Calculated properties

According to DFT-r2SCAN, K2Li2Cd2Se3S (space group C2) has a static permittivity of 12.2.
At the DFT-r2SCAN level, Pt4SeS3 (space group P-4m2) shows a static permittivity of 14.3.
According to DFT-r2SCAN, Ca2ClO4V (space group No. 57) has a static permittivity of 9.8.
At the DFT-r2SCAN level, larnite (Ca2O4Si) shows a static permittivity of 12.0.
Measurements on HfO4Ti (phase not stated) find a static permittivity of 34.6 (ceramic, furnace-cooled (low) form). At the DFT-r2SCAN level, HfO4Ti (space group No. 13) shows a static permittivity of 36.1.
At the DFT-PBEsol level, BClN2Zn2 (space group No. 15) shows a static permittivity of 9.4.
Experiment gives CaO4S (anhydrite, Cmcm) a static permittivity of 6.5 (at 1 MHz). According to DFT-r2SCAN, gamma-CaO4S (space group No. 180) has a static permittivity of 6.0.
According to DFT-r2SCAN, Ag2BeGeO4 (space group No. 82) has a static permittivity of 10.4.
At the DFT-PBEsol level, Sr3STe2 (space group P-3m1) shows a static permittivity of 12.0.
At the DFT-r2SCAN level, MgSbS2I (space group C2/m) shows a static permittivity of 22.8.
At the DFT-PBEsol level, Na2MgHgF6 (space group R3) (+0.5% uniaxial strain along [1-100]) shows a static permittivity of 7.0.
At the DFT-r2SCAN level, bixbyite In2O3 (space group No. 206) ((111) plane strained biaxially by +3%) shows a static permittivity of 11.6.